PBEsol predicts that Ir₃PtCoNi [Pm] (SL with (m, n) = (1, 1)) has a mean distance from Ni to its 12 nearest neighbours of 2.595 Å and a mean distance from Co to its 12 nearest neighbours of 2.593 Å.